DFT results

formula & space group & system & functional & remark & result & experimental value \\
\hline
cubic BaO₄Y₂ & Fd3̄m & evaluated at temperature T = 600 K & r²SCAN & - & median free path (heat carriers) 28 nm; median speed (heat carriers) 2.6 km/s; median lifetime (heat carriers) 8.9 ps & - \\
rhombohedral CoPt & R3̄m & under 10 GPa & LDA & - & density of states within about 0.2 eV of the Fermi level 1.022 states/eV per atom; mean Fermi velocity 4.073 10⁵ m/s; spin polarisation near the Fermi level -63.45 %; largest spin moment on one atom 1.863 μB & CoPt (CuAuI type, P4/mmm) at ambient pressure: ordered moment 1.6 μB (for Co, atomically ordered) \\
trigonal BaMg₂P₂ & P3̄m1 & - & strained cells' stresses (r2SCAN) & - & longitudinal modulus, as AMSET was given it 109 GPa & - \\
LaMnCuC & P4/nmm & - & r²SCAN & - & electrons per atom (filled shells, La 5d) 2.2; band centre from the Fermi level (filled shells, La 5d) -2.80 eV; electrons per atom (filled shells, La 4f) 0.2; band centre from the Fermi level (filled shells, La 4f) -1.97 eV; electrons per atom (filled shells, Mn 3d) 5.6; band centre from the Fermi level (filled shells, Mn 3d) -3.05 eV & - \\
tetragonal AgAlCd₂Te₄ & I4̄2m & - & r2SCAN+rVV10 & - & shear modulus 15 GPa; Young's modulus 41 GPa & - \\
orthorhombic MnS₄SnSr & Fdd2 & - & PBEsol+DMFT at 600 K, paramagnetic & - & largest instantaneous local moment along one axis by DMFT 4.79 μB; paramagnet's largest lasting local moment along one axis by DMFT 4.76 μB; gap of the paramagnet by DMFT 2.42 eV & - \\
tetragonal MoO₅V & P4/n & - & r2SCAN+U+rVV10 & - & thermal expansion at 300 K (a) 0.4 ppm/K; thermal expansion at 300 K (b) 0.4 ppm/K; thermal expansion at 300 K (c) 60.0 ppm/K & - \\
Hf4Zn2O & C2/m & - & r2SCAN, for the best-conducting or the mean polarisation & above a zero of ε1 at 1.37 eV that is too damped to count & energy of the lowest plasmon for the best-conducting or the mean polarisation 16.65 eV & - \\
hexagonal AuIn₃Y₈ & P6₃mc & - & r²SCAN & - & states at the Fermi level 0.76 per eV per atom & - \\
KCeBr3 & C2/m & - & r2SCAN+U & - & field gradient Vzz (K) -0.24 ×10²¹ V/m²; field gradient's asymmetry (K) 0.36; quadrupole coupling size (K) 0.356 MHz; highest NQR line (K) 0.182 MHz & - \\
rhombohedral Ag₂Cl₆CsSb & R3 & - & r2SCAN+rVV10 & - & mean Bader charge (Cs) 0.88 e; mean Bader charge (Ag) 0.61 e; mean Bader charge (Sb) 1.68 e; mean Bader charge (Cl) -0.63 e & - \\
orthorhombic BrOTi & Pmmn & evaluated at temperature T = 300 K & r2SCAN+U+rVV10 & - & median free path (heat carriers) 20 nm; median speed (heat carriers) 2.9 km/s; median lifetime (heat carriers) 7.5 ps & - \\
fcc Au (111) on top of tetragonal SrWO₄ (112) & - & - & r2SCAN+rVV10 & - & shortest distance across 2.29 Å; interface dipole 0.315 eV & - \\
orthorhombic BiInPb₂S₅ & Cmc2₁ & cell parameters taken from Ba₂BiInS₅ & M08-HX & - & theoretical band gap 4.25 eV & - \\
CrNbSe4 & P-6m2 & - & r2SCAN+rVV10 & - & formation energy -0.76 eV per atom & - \\
tetragonal Ag₂HgS₄Si & I4̄2m & F_{S} & HSE06 & - & transition level above valence band (+1/-1) 1.29 eV; transition level below conduction band (+1/-1) 0.24 eV & - \\